{"compound": "LiYSF2", "space_group": "#63", "method": "r²SCAN", "unit cell volume [Å³]": 264.4, "number of formula units Z": 4}
{"compound": "YTiNbIr2", "space_group": "I-4m2", "method": "GGA-PBEsol", "unit cell volume (10 atoms) [Å³]": 194.1}
{"compound": "1T-tungsten diselenide", "method": "GFN1-xTB (tight binding)", "unit cell volume [Å³]": 54.20, "number of atoms in the cell": 3, "volume per atom [Å³]": 18.07}
{"compound": "Al2Te5", "space_group": "Cmc21", "method": "r²SCAN+rVV10", "unit cell volume [Å³]": 921.2, "number of formula units Z": 4}
{"compound": "NaLiCdSiS2Se2", "space_group": "#1", "method": "r²SCAN+D3(BJ)", "unit cell volume (8 atoms) [Å³]": 187.0}
{"compound": "TaGe", "space_group": "#109", "method": "DFT-LDA", "unit cell volume (8 atoms) [Å³]": 137.0}
{"compound": "C2H8CdI2N4O2", "space_group": "#14", "method": "SevenNet-l3i5+D3(BJ) (machine-learned potential)", "unit cell volume (76 atoms) [Å³]": 1014}
{"compound": "TlNiRhCl6", "space_group": "#149", "method": "r²SCAN+U+rVV10", "unit cell volume (Z = 1) [Å³]": 230.6, "volume per atom [Å³]": 25.62}
{"compound": "divanadium nitride", "space_group": "#136", "method": "PET-OMAD-S (machine-learned potential)", "unit cell volume (6 atoms) [Å³]": 61.94, "volume per atom [Å³]": 10.32}
{"compound": "CsInCl3", "space_group": "#87", "method": "optB86b-vdW", "unit cell volume (Z = 20) [Å³]": 3151}
{"compound": "bismuth nickelate", "space_group": "#221", "method": "GGA-PBEsol", "unit cell volume [Å³]": 53.48, "number of atoms in the cell": 5, "volume per atom [Å³]": 10.70}
{"compound": "Sr2PdAg2", "space_group": "#12", "method": "r²SCAN", "unit cell volume [Å³]": 538.8, "number of formula units Z": 4, "volume per atom [Å³]": 26.94}
{"compound": "Ni3IrPt4", "space_group": "#139", "method": "SevenNet-l3i5 (machine-learned potential)", "unit cell volume [Å³]": 222.3, "number of atoms in the cell": 16}
{"compound": "Hf2FeCd", "space_group": "#123", "method": "DFT-LDA", "unit cell volume [Å³]": 68.60, "number of atoms in the cell": 4}
{"compound": "Ag3BiS4", "space_group": "#121", "method": "PET-MAD-S 1.6 (machine-learned potential)", "unit cell volume [Å³]": 400.9, "number of atoms in the cell": 16}
{"compound": "LiCd2Al5Te10", "space_group": "#5", "method": "r²SCAN+rVV10", "unit cell volume (72 atoms) [Å³]": 2270}
{"compound": "LaPtAl3", "space_group": "#107", "method": "BLYP", "unit cell volume [Å³]": 217.8, "number of atoms in the cell": 10}
{"compound": "LiCaAs", "space_group": "#62", "method": "optB86b-vdW", "unit cell volume (Z = 4) [Å³]": 242.0}
{"compound": "CsSnSe3", "space_group": "#2", "method": "r²SCAN", "unit cell volume (Z = 2) [Å³]": 363.8, "volume per atom [Å³]": 36.38}
{"compound": "Ag4AuBi", "space_group": "#5", "method": "GGA-PBE", "unit cell volume [Å³]": 239.8, "number of atoms in the cell": 12}
{"compound": "Bi2LaInO6", "space_group": "#146", "method": "vdW-DF3-opt2", "unit cell volume (hexagonal axes, 30 atoms) [Å³]": 475.0}
{"compound": "CaY2O4", "space_group": "#36", "method": "r²SCAN", "unit cell volume [Å³]": 387.5, "number of atoms in the cell": 28}
{"compound": "Cs2Na10Pt13Cu10", "space_group": "#12", "method": "r²SCAN", "unit cell volume [Å³]": 1329, "number of formula units Z": 2}
{"compound": "MnCo3", "space_group": "#221", "method": "optB88-vdW", "remark": "doubtful", "unit cell volume (Z = 1) [Å³]": 41.29}
{"compound": "MgCd2Te3", "space_group": "#36", "method": "GGA-PBEsol", "unit cell volume [Å³]": 813.8, "number of formula units Z": 4}
{"compound": "TlAcI", "space_group": "#164", "method": "vdW-DF-cx", "unit cell volume [Å³]": 233.5, "number of atoms in the cell": 6}
{"compound": "C6H8Br4Hg2N2", "space_group": "P-1", "method": "rVV10", "unit cell volume (Z = 1) [Å³]": 336.2}
{"compound": "hexagonal-diamond germanium", "space_group": "#194", "method": "PET-OMAD-S (machine-learned potential)", "unit cell volume [Å³]": 91.07, "number of atoms in the cell": 4}
{"compound": "Cu2FeO4", "space_group": "#74", "method": "r²SCAN+U+rVV10", "unit cell volume [Å³]": 283.4, "number of formula units Z": 4}
{"compound": "Mg4As2Se", "space_group": "P4/mmm", "method": "DFT-LDA", "unit cell volume (Z = 1) [Å³]": 153.2, "volume per atom [Å³]": 21.88}
{"compound": "YCuSi", "space_group": "P63/mmc", "method": "GGA-PBEsol", "unit cell volume (Z = 2) [Å³]": 108.1}
{"compound": "Ni7PtGe8", "space_group": "#2", "method": "r²SCAN", "unit cell volume (32 atoms) [Å³]": 439.0}